First-principles data

1. TaN (10-10) [P-62m]/monoclinic Sb2AsS2 (20-1) stack: r2SCAN+rVV10 (remark: this method failed a lab check: work of separation) work of interfacial separation 2.05 J m⁻²
2. cubic Y2C3 (100)/tetragonal HfO2 (001) stack: r2SCAN+rVV10 (remark: this method failed a lab check: work of separation) work of interfacial separation 2.15 J m⁻²